DFT results

In2Ag15Ca2 in R-3m, no. 166 | r2SCAN | hyperbolic window width 0.00 eV | average interband ε₂ between 800 and 2500 nm 52
GaZnBa3 in Cmcm, no. 63 | r²SCAN+rVV10 | hyperbolic window width 0.00 eV | average interband ε₂ between 800 and 2500 nm 31